Task: estimate the DFT-r2SCAN result for Ti2PdAu2 (space group Cmcm).
Answer: rigidity modulus 48.6 GPa, Young's modulus 132 GPa, Poisson ratio (ν) 0.36, crystallographic density D_x 12.1 g cm⁻³, hydrostatic bulk modulus 158 GPa and universal anisotropy index A^U 1.0

Q: What does r2SCAN+rVV10 with HSE06 band edges give for a Si (100)/PbBr2 (001) stack?
A: The valence band offset of Si with respect to PbBr2 is 2.29 eV.

Task: estimate the DFT-r2SCAN result for rhombohedral perovskite lanthanum gallium oxide (remark: without LO-TO splitting).
Answer: highest-frequency Γ mode without LO–TO splitting 719 1/cm

Task: estimate the optB86b-vdW result for Yb4AgPt3Sb4 (space group P-43m) (remark: doubtful: it includes the strain energy of another functional's geometry).
Answer: formation energy from the elements -0.9 eV atom⁻¹